Calculated properties

We ran r2SCAN on Li2TaNbO6 (P4mm) and found that its most intense Raman peak is 187 cm-1, its percent area of the most intense Raman band is 20, its scattering efficiency of the strongest Raman line is 340 ×10⁻⁹ per cm per sr, its sum of the scattering efficiencies of all Raman lines is 1700 ×10⁻⁹ per cm per sr and its mean optical dielectric constant is 4.18.
We ran HSE06 on TaNbSbO7F (Amm2) (remark: doubtful: the cell and its end members may not have kept one structure) and found that its enthalpy of mixing ΔH_mix from the Cmmm end members Nb2SbO7F and Ta2SbO7F is 0.062 meV atom⁻¹.
When PuTl2O2Cl4 (C2/m) is calculated with r2SCAN+rVV10, the distance to the convex hull is 76 meV atom⁻¹, the cohesive energy per atom is 3.99 eV/atom, the ρ is 6.20 g/cm^3 and the energy of formation including the spin-orbit interaction is -1.825 eV/atom.
We ran PBEsol on MoHfCN (P31m) and found that its density of states within about 0.4 eV of the Fermi energy is 0.437 states/eV per atom, its G_H is 117.0 GPa, its E_Hill is 305.8 GPa, its C11 is 387.9 GPa, its C12 is 219.6 GPa and its C13 is 155.7 GPa.
We ran r2SCAN on MgAu14Zn (P4/mmm) and found that its optical reflectivity R at 450 nm is 43 %, its optical reflectivity R at 550 nm is 70 %, its optical reflectivity R at 633 nm is 87 % and its optical reflectivity R at 650 nm is 88 %.
We ran r2SCAN+U+rVV10 on InMnLiCl4 (P2_1/m) and found that its conduction-band effective mass is 1.90 mₑ.
When Zn6RhMg12 (R-3) is calculated with r2SCAN, the L* is 91, the a* is 0.00, the b* coordinate in CIELAB colour space is 0.00 and the chroma (C*_ab) is 0.00.
We ran r2SCAN+U on rutile FeF2 (P4_2/mnm) (temperature: 300 K) and found that its median mean free path of heat carriers is 15 nm, its median phonon group velocity (heat-carrying modes) is 2.8 km s⁻¹ and its median lifetime of heat-carrying phonons is 5.0 ps.